crystal	symmetry	system	theory	workfunction [eV]
Zr₃GeN	Cmcm, no. 63	(1 3 0) facet	r2SCAN	3.77
A15 Mo₃Al	Pm3̄n, no. 223	(1 1 1) facet, top layer half a layer of Al, then 3 Mo	r2SCAN	4.10
Ta₅W	Cmmm, no. 65	(0 1 0) facet, t_film = 6.9 Å	r2SCAN	4.86
Ti2CuSi2	C2/m	(001) surface	r2SCAN	4.84
Ba₄InO	-	thin (001)-oriented layer, thickness t ≈ 9 Å (ordered-cell indices), Ca substitution at the outermost Ba sites	r2SCAN	2.59
La₂IrPd₃Ga₄	P4̄m2, no. 115	(1 1 2) facet, top layer PdGa, then La₂IrPdGa₂	r2SCAN	3.80
TiAlN	I4̄m2, no. 119	(1 0 0) facet, t_film = 6.2 Å	HSEsol	3.54
YZrRe₂Os₂	C2/m, no. 12	(1 1 0) facet	r2SCAN	3.38
Ti₄CO₅	C2/m, no. 12	(0 0 1) facet, top layer O, then O and Ti	r2SCAN+U	5.64
half-Heusler TiCoAs	-	(1 1 1) facet, top layer As, then Co	r2SCAN	5.03
CaPt₄Si₂	P4₂/mnm, no. 136	(1 1 1) facet	r2SCAN	4.17
La2Ni5B4	C2/m	(001) surface, ending in La over B	r2SCAN	1.66